Computed values

* TaNbFe4 (#216): r²SCAN bulk modulus 189 GPa
* (BF3)(PF3) (#1): r2SCAN+rVV10 bulk modulus 9 GPa
* La3Ga5O12 (#230): HSE06+D3 electronic permittivity 3.77, lowest optical vibration at Γ 86 cm⁻¹, highest vibration at Γ, with the longitudinal shift 728 cm⁻¹
* PbUV2O9 (P21/c): r²SCAN mean Bader charge (Pb) 1.58 e, mean Bader charge (U) 3.08 e, mean Bader charge (V) 2.27 e, mean Bader charge (O) -1.02 e
* BaRh2InGa (#129): r²SCAN electrons per atom (filled shells, Ba 5p) 5.9, band centre from the Fermi level (filled shells, Ba 5p) -13.14 eV, electrons per atom (filled shells, Rh 4d) 8.6, band centre from the Fermi level (filled shells, Rh 4d) -1.97 eV, electrons per atom (filled shells, In 5s) 1.2, band centre from the Fermi level (filled shells, In 5s) -5.78 eV
* Ce2AcUS8 (#47): r²SCAN distance to the next valence band of its spin 0.36 eV
* AgGaSiS4 (I-4): r²SCAN vibrational free energy (50 K) 44 meV/atom, vibrational free energy (100 K) 41 meV/atom, vibrational free energy (200 K) 24 meV/atom, vibrational free energy (298 K) -2 meV/atom, vibrational free energy (600 K) -121 meV/atom, vibrational free energy (1000 K) -337 meV/atom
* Sc5MgAl3 (#193): r²SCAN elongation of the equilibrium shape 1.03, flatness of the equilibrium shape 1, share of the equilibrium shape on its main form of face 47 %, mean surface energy of the equilibrium shape 1.37 J/m², formation energy of a 5 nm particle -0.131 eV per atom, sphericity of the equilibrium shape 0.95